Compound & Space group & System & Functional & Remark & Result \\
\hline
C4H14N2O6P2Zn2 & P21/c & - & r2SCAN+rVV10 & - & mn* at 2° to the bc-plane normal 33 mₑ; effective mass of electrons in the plane perpendicular to that direction 0.89 mₑ \\
triclinic CaBi₆O₄(AsO₄)₄ & No. 2 & - & r²SCAN & - & me* at 9° from [10−1] 0.84 mₑ; mn* at 27° to the bc-plane normal 1.2 mₑ; effective mass of electrons (14° from the normal to the a–c plane) 4.2 mₑ \\
trigonal CsGdW₂O₈ & No. 164 & - & r²SCAN & - & ΔEf -2.70 eV atom⁻¹ \\
monoclinic Y₂Se₃ & No. 12 & holes in the valence band & r2SCAN with spin–orbit coupling & - & (PF/τ)_max (300 K) 5.4 ×10¹⁰ W/(m K² s); (PF/τ)_max (600 K) 15 ×10¹⁰ W/(m K² s); (PF/τ)_max (900 K) 26 ×10¹⁰ W/(m K² s) \\
La3Ni4Zn4 & Immm & - & r²SCAN & - & occupation n_5d per La atom 2.7; occupied La 5d band center relative to the Fermi level -2.39 eV; occupation n_4f per La atom 0.2; occupied La 4f band center relative to the Fermi level -1.46 eV; occupation n_3d per Ni atom 9.0; occupied Ni 3d band center relative to the Fermi level -1.68 eV \\
Rb2TiSe3 & Cmcm & - & r2SCAN+rVV10 shifted to the HSE06 gap & - & calculated absorption threshold measured from the band-gap energy 0.00 eV; photon energy hν at the 10 per micron onset of direct absorption 1.75 eV; ideal solar cell efficiency for a 0.5 μm thick absorber with direct absorption only 29.4 % \\
Ba2LaSbO6 & R-3 & -1.5% biaxial strain in the (0001) plane & PBEsol & without LO-TO splitting & highest-frequency Γ mode without LO–TO splitting 726 cm⁻¹ \\
cubic Cs₂InCrF₆ & No. 225 & - & HSE06 & - & largest absolute integrated magnetization in any Cr atomic sphere 2.45 μB \\
rhombohedral Li₃Al₂ & No. 166 & - & r²SCAN & - & Tc assuming an effective Coulomb repulsion μ* of 0.10 0.00 K; Tc assuming an effective Coulomb repulsion μ* of 0.16 0.00 K \\
LiMn2O3 & P-1 & double counting: following, bands: pbesol, kelvin: 600 & PBEsol+DMFT at 600 K & - & DMFT magnetic-ion character of the band-edge states (lesser of the two edge values, 0 if there is no gap or a broad band defines it) 60 % \\
L12 VCo₃ & - & - & SevenNet-l3i5 (machine-learned potential) & - & ΔEf -0.20 eV atom⁻¹ \\
orthorhombic LaCuNb₂O₇Cl & No. 55 & - & r²SCAN & - & effective mass of holes in the b direction 2.9 mₑ; a-axis hole mass mh,a 16 mₑ; hole mass parallel to the c-axis 27 mₑ \\
delafossite YCuO2 & R-3m & +2% biaxial strain in the (11-20) plane & r2SCAN+SOC & - & average volume per atom 15.7 Å³/atom \\
tetragonal K₂NaBiO₄ & No. 82 & - & r²SCAN & - & closest Bi–O contact distance 2.01 Å; closest Na–O contact distance 2.26 Å; closest K–O contact distance 2.61 Å \\
monoclinic AlTaO₄ & No. 12 & (001)-oriented surface & r²SCAN & - & γ_surf 0.94 J/m² \\
orthorhombic SrAg₂SiSe₄ & No. 23 & (001)-oriented surface, outermost layer Ag, subsurface 2 Se, from the bulk band edges & HSE06 & - & E_vac − E_VBM 4.71 eV \\